tetragonal NbRuZr (space group I4mm) / HSE06 / unit cell volume (6 atoms) 105.1 Å³
orthorhombic Mo$_3$Ta (space group Immm) / HSE03 / cell volume V 255.7 Å³ / number of atoms in the cell 16
triclinic MoSb$_2$Te (space group P$\bar{1}$) / r²SCAN / cell volume V (Z = 4) 434.2 Å³
Pd2AuSn (space group Fm-3m) / PBEsol / volume of the unit cell (16 atoms) 263.4 Å³